Calculated properties

Zr2CoCuGe2 (space group Pmc21), (001) surface
functional: r2SCAN+rVV10
surface energy γ: 2.35 J/m^2

Mg3TiRh4 (space group P4/mmm), +1.2% uniaxial strain parallel to [001]
functional: LAK
DOS near E_F (about ±0.2 eV): 0.347 states/eV per atom

Sc5Ge2Sb2 (space group Cmce)
functional: DFT-r2SCAN
particle elongation (Gibbs–Wulff construction): 1.02
particle flatness (Wulff model): 1.406
percentage of total facet area from the dominant form in the equilibrium morphology: 35 %
weighted surface energy of the Wulff shape: 1.01 J/m^2
ΔE_f (5 nm particle): -0.847 eV/atom
sphericity of the Wulff shape: 0.91

TaRh2 (space group Pnma)
functional: DFT-r2SCAN
rms vibrational amplitude of Ta in the a direction at 298 K: 0.063 Å
RMS atomic displacement (Ta, b axis, 298 K): 0.064 Å
298 K rms displacement ⟨u_c²⟩^(1/2) of tantalum atoms: 0.064 Å
rms vibrational amplitude of Rh in the a direction at 298 K: 0.068 Å
RMS atomic displacement (Rh, b axis, 298 K): 0.067 Å
298 K rms displacement ⟨u_c²⟩^(1/2) of rhodium atoms: 0.069 Å

CaCuP (space group P63/mmc)
functional: DFT-r2SCAN
E_form: -1.00 eV/atom

Zr2Rh2Au (space group P4/mbm)
functional: DFT-r2SCAN
free-carrier plasma frequency: 3.61 eV
square root of the mean-square Fermi velocity: 3.65 ×10⁵ m/s
ρ·λ: 14.8 ×10⁻¹⁶ Ω m²
minimum plasma frequency: 3.46 eV
maximum plasma frequency: 3.69 eV
ρ × λ (best axis): 14.6 ×10⁻¹⁶ Ω m²

Sr2CuGaO3S (space group P4/nmm)
functional: DFT-HSE06
magnetization M: 0.00 μ_B/atom

KEuPS4 (space group P21/m)
functional: r2SCAN+rVV10
electron effective mass: 0.92 m₀

AgMnBrCl6 (space group C2)
functional: r2SCAN+U+rVV10
electron effective mass: 6.50 m₀

NiAg2CuIn2 (space group P3m1)
functional: OFR2
DOS near E_F (about ±0.2 eV): 0.327 states/eV per atom

IrPtGa2 (space group P4/mmm)
functional: DFT-r2SCAN
free-carrier plasma frequency: 6.50 eV
square root of the mean-square Fermi velocity: 9.72 ×10⁵ m/s
ρ·λ: 12.0 ×10⁻¹⁶ Ω m²
minimum plasma frequency: 5.49 eV
maximum plasma frequency: 8.15 eV
ρ × λ (best axis): 8.27 ×10⁻¹⁶ Ω m²

ScZrNiSi2 (space group C2/m)
functional: DFT-r2SCAN
bare Drude plasma energy: 2.94 eV
lowest of the three principal unscreened plasma energies: 2.73 eV
position of the lowest plasmon resonance: 17.55 eV
α_s (opaque sample): 49 %
light transmittance τ_v of a 10 nm layer: 26 %
spectral width of the indefinite-permittivity range: 0.00 eV

Mo4SiB (space group P4/mcc)
functional: DFT-r2SCAN
G: 147 GPa
E: 374 GPa
Poisson's ratio: 0.28
crystallographic density D_x: 8.82 g/cm^3
bulk modulus: 277 GPa
elastic anisotropy (universal index): 0.06

Ba3Ag2Zn2 (space group Immm)
functional: DFT-r2SCAN
DOS at E_F: 0.82 per eV per atom

Na3AlAs2 (space group Ibam)
functional: DFT-r2SCAN
B_0: 25 GPa

C12H21NO4 (space group P1)
functional: DFT-HSE06
computed minimum direct band gap: 6.46 eV
computed band gap with SOC: 6.41 eV

non-crystalline SiB4C15 (2.945 g/cc)
functional: r2SCAN+rVV10
remark: a learned potential made the glass; this method failed its lab check; its conductivities tend to be low
AF thermal conductivity at 600 K: 2.68 W/(m K)

Nb4Si3 (space group Pnma)
functional: DFT-r2SCAN
V/N: 15.8 Å³/atom

Ag2MgGaTe4 (space group I-4)
functional: r2SCAN+rVV10
EFG asymmetry parameter η at the Te site: 0.40

In2AlAs3 (space group I-4m2)
functional: r2SCAN+rVV10
G: 32.9 GPa
E: 84.5 GPa
Poisson's ratio: 0.29
crystallographic density D_x: 5.09 g/cm^3
bulk modulus: 65.6 GPa
elastic anisotropy (universal index): 0.60

NiSb2(101) on FeGa3(001)
functional: r2SCAN+rVV10 with HSE06 band edges
remark: this method failed a lab check: a barrier's change between two metals on one substrate
barrier height Φ_Bn: 0.32 eV
barrier height Φ_Bp: 0.60 eV

Ti4TaIn (space group C2/m)
functional: DFT-r2SCAN
V/N: 17.9 Å³/atom

Pb2SSe (space group Pmn21)
functional: DFT-PBEsol
V/N: 27.1 Å³/atom

ZrTaS2Te2 (space group P3m1)
functional: rev-vdW-DF2
DOS near E_F (about ±0.2 eV): 0.592 states/eV per atom